TiMnTe4 [C2/m] was studied in r2SCAN+rVV10, where its elastic constant C11 equals 41.7 GPa, its elastic constant C12 equals 26.7 GPa, its elastic constant C13 equals 20.5 GPa, its elastic constant C22 equals 75.9 GPa, its elastic constant C23 equals 14.7 GPa and its elastic constant C33 equals 70.4 GPa.